compound, space group, system, theory, remark, result, experiment
Si2CGe, No. 8, -, LAK, -, electronic density of states near the Fermi level (within about 0.4 eV) 0.056 states/eV per atom, -
chalcopyrite CuBSe2, I-42d, -, r2SCAN, -, enthalpy of formation -0.19 eV atom⁻¹, -
RuGdO3, No. 62, -, r2SCAN, -, second-order elastic constant C11 364 GPa; second-order elastic constant C12 166 GPa; second-order elastic constant C13 186 GPa; second-order elastic constant C22 320 GPa; second-order elastic constant C23 123 GPa; second-order elastic constant C33 248 GPa, -
FePd3Mn4, No. 123, -, PBEsol, -, volume per atom 13.4 Å^3/atom, -
CaRu(BO3)2, R-3, -, r2SCAN, -, zz component of the O electric-field-gradient tensor in its principal axis system 7.90 ×10²¹ V/m²; asymmetry parameter of the electric field gradient at O 0.94; unsigned quadrupole coupling constant (QCC) of O 4.89 MHz; highest O NQR frequency 1.31 MHz, -
CuPd2La2, No. 12, -, r2SCAN, -, spectral position of the reflectivity minimum 490 nm; reflectance at the dip 42 %, -
TaGdRa2O6, No. 225, -, r2SCAN, -, hull distance 0.0 meV per atom; cohesive energy 6.56 eV atom⁻¹; ρ 9.27 g/cm^3; ΔHf (incl. SOC) -3.363 eV atom⁻¹, -
TiTaPt2, Cmmm, -, r2SCAN, -, density of electronic states at εF 0.50 per eV per atom, -
Zn2AuTe3, Cc, -, r2SCAN+rVV10, -, ⟨q_Bader⟩(Zn) 0.55 e; ⟨q_Bader⟩(Au) -0.24 e; ⟨q_Bader⟩(Te) -0.29 e, -
C7H8BBrO3, No. 2, -, HSE06, -, calculated E_gap 4.24 eV, -
HgZn2Te3, P3m1, +2.4% shear strain between [1-100] and [11-20], r2SCAN, -, strain-induced change in total energy 1.221 meV per atom; τ_shear 0.529 GPa, -
Sn3Zn2O8, No. 186, -, r2SCAN, -, αe 1.18; polaron binding energy for electrons 76 meV; electron polaron mass 0.31 mₑ; effective longitudinal optical phonon frequency 64 meV, -
Ga2Te5, No. 36, hydrogen interstitial, r2SCAN+rVV10 with HSE06 band edges, -, transition level ε(+/-) measured from the VBM 0.55 eV; transition level ε(+/-) measured down from the CBM 0.69 eV, -
scheelite ZrGeO4, -, (001) plane strained biaxially by -0.5%, TM, doubtful, direction-averaged hole mass mh (harmonic mean) 1.471 mₑ, -
RbCs2Ge2Br7, No. 12, "gallium incorporated on the germanium sublattice, Δμ from equilibrium with the host's decomposition products", r2SCAN+rVV10 with HSE06 band edges, -, defect formation energy at mid-gap 0.80 eV, -
C24H28LiN8S4Sm, No. 82, -, r2SCAN+rVV10 shifted to the HSE06 gap, -, n⊥c (λ = 589 nm) 1.83; index of refraction for c-polarized light (589 nm) 1.98, -
Ga0.6875Al0.3125As/Ga0.625In0.375P heterojunction (substrate: Ga0.6875Al0.3125As(001)), -, -, HSE06 with spin–orbit coupling, -, conduction band step from Ga0.6875Al0.3125As to Ga0.625In0.375P -0.033 eV; valence band step from Ga0.625In0.375P to Ga0.6875Al0.3125As 0.260 eV; calculated bandgap of Ga0.6875Al0.3125As 1.713 eV; calculated bandgap of Ga0.625In0.375P 1.940 eV, -
PdCaP2O7, No. 74, "palladium on the calcium site, growth conditions giving the lowest defect formation energy", r2SCAN with HSE06 band edges, further charges may be stable, defect formation energy at mid-gap 0.45 eV, -
NbSeI, No. 160, -, r2SCAN+rVV10, -, average vibrational frequency of the niobium atoms 190 cm^-1; average vibrational frequency of the selenium atoms 171 cm^-1; average vibrational frequency of the iodine atoms 102 cm^-1, -
C, No. 227, -, r2SCAN+D4, -, static dielectric constant 5.8, "static permittivity 5.5 (diamond, 298 K)"
Ga3Nb5C, No. 193, -, PBEsol, -, volume per atom 15.1 Å^3/atom, -
GeP7, No. 14, -, r2SCAN, -, hole mass along the b-axis 0.39 mₑ; effective mass of holes in a direction inclined at 2° to [10−1] 0.51 mₑ; effective mass of holes in a direction inclined at 20° to [101] 2.1 mₑ, -
FeAcNaH6, No. 156, -, r2SCAN, -, hull distance 0.0 meV per atom; cohesive energy 2.99 eV atom⁻¹; ρ 5.52 g/cm^3; ΔHf (incl. SOC) -0.403 eV atom⁻¹, -
Pm2O3, P-3m1, holes, r2SCAN with spin–orbit coupling, -, maximum PF/τ at room temperature 22 ×10¹⁰ W/(m K² s); maximum PF/τ at 600 K 49 ×10¹⁰ W/(m K² s); maximum PF/τ at 900 K 62 ×10¹⁰ W/(m K² s), -